Computed values

orthorhombic Pr2Co3CuB4 (C222) by PBEsol+SOC (remark: doubtful: the cell and its end members may not have kept one structure) → enthalpy of mixing ΔH_mix from the I4/mmm end members PrCo2B2 and PrCu2B2 48.60 meV per atom